Calculated properties

Task: estimate the r²SCAN result for AlBa2PdZn6 (R-3m).
Answer: avg. Bader vol. (Ba) 29.1 Å³, avg. Bader vol. (Pd) 23.5 Å³, avg. Bader vol. (Zn) 20.6 Å³ and avg. Bader vol. (Al) 20.0 Å³

Q: What does r2SCAN+rVV10 give for Na8SSb2 (C2/m)?
A: The avg. Bader vol. (Na) is 11.4 Å³, the avg. Bader vol. (Sb) is 72.6 Å³ and the avg. Bader vol. (S) is 51.0 Å³.

Q: What does r2SCAN+rVV10 give for Br6InNa2Rb (R3)?
A: The avg. Bader vol. (Rb) is 28.8 Å³, the avg. Bader vol. (Na) is 9.8 Å³, the avg. Bader vol. (In) is 15.4 Å³ and the avg. Bader vol. (Br) is 41.8 Å³.

Task: estimate the r²SCAN result for AsCuSiZr (P4/nmm).
Answer: avg. Bader vol. (Zr) 13.8 Å³, avg. Bader vol. (Cu) 12.1 Å³, avg. Bader vol. (Si) 18.4 Å³ and avg. Bader vol. (As) 20.3 Å³

Task: estimate the r²SCAN result for BiMg2Pd2 (P4/mbm).
Answer: avg. Bader vol. (Mg) 6.1 Å³, avg. Bader vol. (Pd) 26.5 Å³ and avg. Bader vol. (Bi) 28.8 Å³

Task: estimate the r²SCAN result for La2Ni4BiSb3 (P-4m2).
Answer: avg. Bader vol. (La) 22.5 Å³, avg. Bader vol. (Ni) 15.5 Å³, avg. Bader vol. (Bi) 24.7 Å³ and avg. Bader vol. (Sb) 25.1 Å³

Q: What does r²SCAN give for MgNi3Si2 (P6/mmm)?
A: The avg. Bader vol. (Mg) is 6.0 Å³, the avg. Bader vol. (Ni) is 14.4 Å³ and the avg. Bader vol. (Si) is 13.7 Å³.

Q: What does r²SCAN give for In3NiPt12 (P4/mmm)?
A: The avg. Bader vol. (Ni) is 10.0 Å³, the avg. Bader vol. (Pt) is 17.0 Å³ and the avg. Bader vol. (In) is 12.7 Å³.

Q: What does r²SCAN give for Co2FePt (I4/mmm)?
A: The avg. Bader vol. (Fe) is 10.3 Å³, the avg. Bader vol. (Co) is 10.8 Å³ and the avg. Bader vol. (Pt) is 17.8 Å³.

Q: What does r²SCAN give for BiPdSe (P3m1)?
A: The avg. Bader vol. (Bi) is 25.6 Å³, the avg. Bader vol. (Pd) is 19.0 Å³ and the avg. Bader vol. (Se) is 24.6 Å³.

Q: What does r2SCAN+rVV10 give for Ba6IrAu (C2/m)?
A: The avg. Bader vol. (Ba) is 50.7 Å³, the avg. Bader vol. (Ir) is 45.5 Å³ and the avg. Bader vol. (Au) is 49.2 Å³.

Task: estimate the r²SCAN result for O8OsRbV2 (C2/m).
Answer: avg. Bader vol. (Rb) 27.1 Å³, avg. Bader vol. (Os) 10.5 Å³, avg. Bader vol. (V) 7.9 Å³ and avg. Bader vol. (O) 17.1 Å³

Q: What does r²SCAN give for MnO2Se2Y2 (P-4m2)?
A: The avg. Bader vol. (Y) is 13.6 Å³, the avg. Bader vol. (Mn) is 14.7 Å³, the avg. Bader vol. (O) is 12.7 Å³ and the avg. Bader vol. (Se) is 32.9 Å³.

Q: What does r2SCAN+rVV10 give for C12H12N2O3S (P-1)?
A: The avg. Bader vol. (C) is 9.6 Å³, the avg. Bader vol. (H) is 6.3 Å³, the avg. Bader vol. (O) is 15.4 Å³, the avg. Bader vol. (N) is 11.4 Å³ and the avg. Bader vol. (S) is 25.6 Å³.

Q: What does r2SCAN+rVV10 give for Ca4ScTe5 (I4/mmm)?
A: The avg. Bader vol. (Ca) is 14.4 Å³, the avg. Bader vol. (Sc) is 14.0 Å³ and the avg. Bader vol. (Te) is 46.4 Å³.

Q: What does r²SCAN give for rock-salt terbium monoselenide?
A: The avg. Bader vol. (Tb) is 17.8 Å³ and the avg. Bader vol. (Se) is 30.1 Å³.

Task: estimate the r2SCAN+rVV10 result for InLaNSr2 (P4/mmm).
Answer: avg. Bader vol. (Sr) 20.9 Å³, avg. Bader vol. (La) 26.3 Å³, avg. Bader vol. (In) 54.4 Å³ and avg. Bader vol. (N) 18.9 Å³

Task: estimate the r²SCAN result for CSiV3 (Pnma).
Answer: avg. Bader vol. (V) 9.7 Å³, avg. Bader vol. (Si) 17.3 Å³ and avg. Bader vol. (C) 10.4 Å³

Task: estimate the r2SCAN+rVV10 result for CsZnScS3 (Cmcm).
Answer: avg. Bader vol. (Cs) 35.2 Å³, avg. Bader vol. (Zn) 12.3 Å³, avg. Bader vol. (Sc) 10.2 Å³ and avg. Bader vol. (S) 29.9 Å³

Task: estimate the r²SCAN result for Sr3Au4In2 (C2/m).
Answer: avg. Bader vol. (Sr) 19.8 Å³, avg. Bader vol. (Au) 32.1 Å³ and avg. Bader vol. (In) 25.8 Å³

Q: What does r²SCAN give for LaHfFe10 (Pmmm)?
A: The avg. Bader vol. (La) is 20.4 Å³, the avg. Bader vol. (Hf) is 15.0 Å³ and the avg. Bader vol. (Fe) is 14.1 Å³.

Q: What does r²SCAN give for GeMg4Sn3Sr2 (P-4m2)?
A: The avg. Bader vol. (Sr) is 22.1 Å³, the avg. Bader vol. (Mg) is 7.9 Å³, the avg. Bader vol. (Sn) is 52.0 Å³ and the avg. Bader vol. (Ge) is 37.2 Å³.

Q: What does r²SCAN give for NNp2 (P-3m1)?
A: The avg. Bader vol. (Np) is 16.2 Å³ and the avg. Bader vol. (N) is 10.8 Å³.

Task: estimate the r²SCAN result for Ba2Pd3PtSn4 (P-4m2).
Answer: avg. Bader vol. (Ba) 26.0 Å³, avg. Bader vol. (Pd) 24.0 Å³, avg. Bader vol. (Pt) 26.3 Å³ and avg. Bader vol. (Sn) 23.7 Å³

Task: estimate the r²SCAN result for Al3Co2La3 (C2/m).
Answer: avg. Bader vol. (La) 23.7 Å³, avg. Bader vol. (Co) 21.3 Å³ and avg. Bader vol. (Al) 21.5 Å³

Task: estimate the r²SCAN result for Er4NiGa12 (Im-3m).
Answer: avg. Bader vol. (Er) 15.7 Å³, avg. Bader vol. (Ni) 14.9 Å³ and avg. Bader vol. (Ga) 18.7 Å³

Task: estimate the r²SCAN result for Ag6AlMg12 (R-3).
Answer: avg. Bader vol. (Mg) 7.9 Å³, avg. Bader vol. (Ag) 36.3 Å³ and avg. Bader vol. (Al) 51.4 Å³

Task: estimate the r2SCAN+rVV10 result for Ca2GaScTe5 (Cmc21).
Answer: avg. Bader vol. (Ca) 15.4 Å³, avg. Bader vol. (Sc) 11.9 Å³, avg. Bader vol. (Ga) 16.7 Å³ and avg. Bader vol. (Te) 41.8 Å³

Task: estimate the r²SCAN result for HfInTi4 (Cmmm).
Answer: avg. Bader vol. (Hf) 21.2 Å³, avg. Bader vol. (Ti) 16.2 Å³ and avg. Bader vol. (In) 26.9 Å³

Q: What does r2SCAN+rVV10 give for Cl2Pb2S (P-3m1)?
A: The avg. Bader vol. (Pb) is 24.4 Å³, the avg. Bader vol. (S) is 29.3 Å³ and the avg. Bader vol. (Cl) is 31.8 Å³.

Task: estimate the r2SCAN+rVV10 result for CsEuPSe4 (P21/m).
Answer: avg. Bader vol. (Cs) 38.7 Å³, avg. Bader vol. (Eu) 20.8 Å³, avg. Bader vol. (P) 14.3 Å³ and avg. Bader vol. (Se) 35.2 Å³

Q: What does r2SCAN+rVV10 give for RbPbMgCl6 (P-31c)?
A: The avg. Bader vol. (Rb) is 29.0 Å³, the avg. Bader vol. (Pb) is 20.3 Å³, the avg. Bader vol. (Mg) is 5.5 Å³ and the avg. Bader vol. (Cl) is 34.6 Å³.